formula, symmetry, functional, result
SnIr3Te5 (tin iridium telluride), "P2/m, #10", DFT-r2SCAN, "resistivity × MFP, worst axis 53.9 ×10⁻¹⁶ Ω m²"
Ba4As (barium arsenide), "Fdd2, #43", r²SCAN+rVV10, "resistivity × MFP, worst axis 878 ×10⁻¹⁶ Ω m²; current spin polarisation P 13 %"
Au5Sn7 intermetallic, "C2/m, #12", DFT-r2SCAN, "resistivity × MFP, worst axis 22.1 ×10⁻¹⁶ Ω m²"
V3CrC, C2/m, DFT-r2SCAN, "resistivity × MFP, worst axis 38.8 ×10⁻¹⁶ Ω m²"
RbCoOsP2 (rubidium cobalt osmium phosphide), "I-4m2, #119", DFT-r2SCAN, "resistivity × MFP, worst axis 212 ×10⁻¹⁶ Ω m²"
Sr4LaY3Te8 (strontium lanthanum yttrium telluride), "R-3m, #166", r²SCAN+rVV10, "resistivity × MFP, worst axis 32.9 ×10⁻¹⁶ Ω m²"
Ba2Sr3Ga4 intermetallic, "P21/c, #14", DFT-r2SCAN, "resistivity × MFP, worst axis 119 ×10⁻¹⁶ Ω m²"
Ca2Pd5InGe2, P4/mbm, DFT-r2SCAN, "resistivity × MFP, worst axis 27.1 ×10⁻¹⁶ Ω m²"
Y4AgTe3 (yttrium silver telluride), "Cmmm, #65", r²SCAN+rVV10, "resistivity × MFP, worst axis 28.7 ×10⁻¹⁶ Ω m²"
Mg2Pt3In2 intermetallic, "R-3m, #166", DFT-r2SCAN, "resistivity × MFP, worst axis 58.2 ×10⁻¹⁶ Ω m²"
VFeRu3 intermetallic, "P-1, #2", DFT-r2SCAN, "resistivity × MFP, worst axis 21.9 ×10⁻¹⁶ Ω m²"
MnFeB (manganese iron boride), "Pnma, #62", DFT-r2SCAN, "resistivity × MFP, worst axis 16.0 ×10⁻¹⁶ Ω m²; current spin polarisation P 34 %"
VSbSe, C2/m, r²SCAN+rVV10, "resistivity × MFP, worst axis 185 ×10⁻¹⁶ Ω m²"
ZrMoC2 (zirconium molybdenum carbide), "R-3m, #166", DFT-r2SCAN, "resistivity × MFP, worst axis 16.8 ×10⁻¹⁶ Ω m²"
Y2Sc3Sn4 intermetallic, "P21/c, #14", DFT-r2SCAN, "resistivity × MFP, worst axis 73.8 ×10⁻¹⁶ Ω m²"
D019 Fe3Ga, -, DFT-r2SCAN, "resistivity × MFP, worst axis 16.5 ×10⁻¹⁶ Ω m²; current spin polarisation P 70 %"